Computed values

We ran PET-OMat-S (machine-learned potential) on CdGeN2 [P3m1] and found that its unit cell volume (Z = 1) is 56.09 Å³ and its volume per atom is 14.02 Å³.
When Au3RbGe [R3m] is calculated with GGA-PBEsol, the unit cell volume (hexagonal axes) is 358.4 Å³ and the number of atoms in the cell is 15.
When BiAu4Sr4Sb [P4/m] is calculated with SOGGA, the unit cell volume is 268.3 Å³ and the number of formula units Z is 1.
When La2MgNiO5 [I4/mmm] is calculated with r2SCAN+U, the unit cell volume is 1856 Å³, the number of formula units Z is 16 and the volume per atom is 12.89 Å³.